Computed values

Sr2TiSnO6 (P4/mmm)
functional: DFT-LDA
unit cell volume: 122.6 Å³
number of formula units Z: 1

CoRhSn2Ta2 (Pm)
functional: DFT (r2SCAN)
cell volume V: 441.4 Å³
number of atoms in the cell: 24
volume per atom: 18.39 Å³

Sn5Ge11 (P3m1)
functional: PET-MAD-S 1.6 (machine-learned potential)
unit-cell volume (16 atoms): 429.9 Å³

CW2 (Pbcn)
functional: PET-OMAD-S (machine-learned potential)
unit cell volume (Z = 4): 148.0 Å³
volume per atom: 12.34 Å³

Pd5Pt (P4/mmm)
functional: HSEsol
remark: doubtful: it relaxed to a cell whose proportions differ from the given one's by over 8%
volume of the conventional unit cell (Z = 1): 86.78 Å³

Ir2O8RuTa (Cmm2)
functional: DFT (PBE)
volume of the unit cell (24 atoms): 268.8 Å³

InN
functional: optB88-vdW
conventional cell volume (4 atoms): 63.95 Å³

Ba7Bi8Cl40Ge (P2)
functional: HSEsol
cell volume: 1939 Å³
number of formula units Z: 1

C5HfTa4 (C2/m)
functional: DFT (PBEsol)
cell volume V: 223.9 Å³
number of atoms in the cell: 20

GaAlP2 (R3m)
functional: DFT-LDA
unit cell volume (hexagonal axes, 12 atoms): 238.4 Å³

Ni6S5 (Cmc2_1)
functional: DFT (r2SCAN)
unit cell volume: 621.3 Å³
number of formula units Z: 4

In2Ti6N7 (P-3m1)
functional: DFT (r2SCAN)
volume of the unit cell: 172.2 Å³
number of formula units Z: 1

O12P2SiSn5 (Iba2)
functional: r²SCAN+rVV10
unit-cell volume: 1285 Å³
number of formula units Z: 4

Cr8Hf2NbTa (P-4m2)
functional: MS-B86bl
unit-cell volume (12 atoms): 167.6 Å³

CuPt-ordered In0.5Ga0.5As (R3m)
functional: DFT (r2SCAN)
cell volume (hexagonal axes, 12 atoms): 307.6 Å³

L12 AuAg3 (Pm-3m)
functional: MACE-MPA-0 (machine-learned potential)
unit-cell volume: 71.85 Å³
number of atoms in the cell: 4
volume per atom: 17.96 Å³

CuSe4V2 (Fd-3m)
functional: SevenNet-l3i5 (machine-learned potential)
conventional cell volume: 1122 Å³
number of formula units Z: 8

EuTiCr3As5 (P-6m2)
functional: DFT (r2SCAN)
conventional cell volume: 374.6 Å³
number of formula units Z: 2
volume per atom: 18.73 Å³

AlBiN2Sc4 (Amm2)
functional: DFT (r2SCAN)
unit-cell volume: 271.2 Å³
number of atoms in the cell: 16

double perovskite Ca2InO6Os
functional: DFT (r2SCAN)
unit cell volume: 244.8 Å³
number of atoms in the cell: 20

CrIn (Fd-3m)
functional: r²SCAN+rVV10
unit cell volume (16 atoms): 300.3 Å³

chalcopyrite CdP2Sn
functional: PET-OMat-S (machine-learned potential)
unit cell volume (16 atoms): 419.5 Å³

CrCs2S4Zn (Fddd)
functional: r²SCAN+rVV10
unit cell volume: 1880 Å³
number of atoms in the cell: 64

MoO6SiSr (P1)
functional: DFT (r2SCAN)
unit cell volume: 1014 Å³
number of atoms in the cell: 72

CrGe2 (P6222)
functional: DFT (PBEsol)
cell volume (9 atoms): 121.2 Å³
volume per atom: 13.47 Å³

Nb2Pd (I4/mcm)
functional: WC
unit-cell volume: 206.1 Å³
number of atoms in the cell: 12

Bi2OSeSr5 (P4/mmm)
functional: SevenNet-0 (machine-learned potential)
unit cell volume (Z = 1): 293.1 Å³
volume per atom: 32.56 Å³

Al4AsSb3 (Cm)
functional: DFT (PBEsol)
unit cell volume: 442.0 Å³
number of formula units Z: 2

Ba3In4N4Sr (I4mm)
functional: DFT (r2SCAN)
unit cell volume (24 atoms): 557.4 Å³
volume per atom: 23.23 Å³

Te3Th2 (I4/mmm)
functional: rev-vdW-DF2
cell volume V: 300.4 Å³
number of atoms in the cell: 10

BaPtSe (P6_3/mmc)
functional: PET-OMAD-S (machine-learned potential)
cell volume V (Z = 2): 149.3 Å³

GePd4Si3Sr2 (P-4m2)
functional: DFT (r2SCAN)
cell volume V: 188.2 Å³
number of formula units Z: 1